DFT results

When a (02-21)-oriented YCo12B6 surface (#166) (top layer Y, then 2 Co) is calculated with r²SCAN, the work function is 3.8 eV.
We ran r2SCAN+U on AgFeF4 (#53) (remark: has imaginary modes) and found that its most negative phonon frequency is -62 cm^-1, its upper limit of the phonon spectrum is 625 cm^-1 and its highest long-wavelength LO phonon frequency ωLO is 624 cm^-1.
We ran r²SCAN on SrIn5Ga (#123) and found that its imaginary part of the interband dielectric function at 0.5 eV is 116, its imaginary part of the interband dielectric function at 0.75 eV is 65, its imaginary part of the interband dielectric function at 1 eV is 45, its imaginary part of the interband dielectric function at 1.25 eV is 39, its imaginary part of the interband dielectric function at 1.5 eV is 30 and its imaginary part of the interband dielectric function at 2 eV is 23.
We ran r2SCAN+rVV10 on Tl2MgNpSe4 (P2/m) and found that its Np-site μ_spin magnitude (incl. SOC) is 2.90 Bohr magnetons.
We ran WC on ordered Mg0.25Cd0.75O (#47) and found that its near-Fermi-level density of states (DOS, window half-width ≈ 0.2 eV) is 0.087 states/eV per atom.
We ran r2SCAN+rVV10 on BaSiO3(001) on a ZnTe(110) substrate and found that its ideal work of separation (W_sep) is 0.41 J/m², its shortest interatomic distance across the interface is 1.95 Å and its interfacial dipole shift is -1.63 eV.
We ran r2SCAN with HSE06 band edges on O_i in Bi2W2O9 (#60) (at the allowed chemical potentials that minimize its formation energy) (remark: further charges may be stable) and found that its energy of formation for net charge +4 with the electron chemical potential at the VBM is -0.02 eV, its energy of formation for net charge +3 with the electron chemical potential at the VBM is 0.37 eV, its energy of formation for net charge +2 with the electron chemical potential at the VBM is 0.87 eV, its energy of formation for net charge +1 with the electron chemical potential at the VBM is 1.64 eV, its energy of formation for net charge 0 with the electron chemical potential at the VBM is 2.77 eV and its energy of formation for net charge -1 with the electron chemical potential at the VBM is 4.90 eV.
We ran r²SCAN on CoBiSb (#31) and found that its DOS at EF with SOC is 0.33 per eV per atom.
We ran r2SCAN+rVV10 on K3PmBi2Se6 (#12) and found that its K 3p orbital occupancy per atom is 6.0, its potassium 3p band centre (filled states only, valence band top at zero) is -13.15 eV, its Pm 5d orbital occupancy per atom is 1.8, its Bi 6s orbital occupancy per atom is 2.0, its bismuth 6s band centre (filled states only, valence band top at zero) is -9.69 eV and its Bi 6p orbital occupancy per atom is 2.2.
When Ti2Pd3Sb (C2/m) is calculated with r²SCAN, the shortest Ti–Pd bond length is 2.68 Å and the shortest Pd–Sb bond length is 2.81 Å.
When Ta 4f7/2 core electrons in SrTa4O11 (#182) is calculated with HSE06, the core-level binding energy referenced to the VBM is 22.70 eV.
When K_Ba in Ba2ZnMoO6 (#225) is calculated with r2SCAN with HSE06 band edges, the PL band width W(300 K) for electron capture by the 0 state is 0.65 eV.
When N_S in Cs3Pr2PmS6 (#12) (crystallographic position 8j, x/a = 0.23, y/b = 0.34, z/c = 0.69) is calculated with r2SCAN+rVV10 with HSE06 band edges (remark: further charges may be stable; 4f levels left out), the (+2/+1) CTL above the VBM is 1.03 eV, the (+2/+1) CTL below the CBM is 1.97 eV, the (+1/−1) CTL above the VBM is 1.03 eV and the (+1/−1) CTL below the CBM is 1.97 eV.
We ran PBEsol+DMFT on CoAg5 (#123) and found that its long-time d-shell moment in the paramagnet (maximum over sites) is 1.785 Bohr magnetons and its largest instantaneous d-shell moment m_inst is 1.915 Bohr magnetons.
When PdIn (Pm-3m) (+0.75% uniaxial strain along [111]) is calculated with MACE-MPA-0 (machine-learned potential), the softest optical mode frequency at q = 0 (negative if unstable) is 125.5 cm^-1.
We ran r²SCAN on Ca4PdAg (C2/c) and found that its DOS at EF is 0.57 per eV per atom.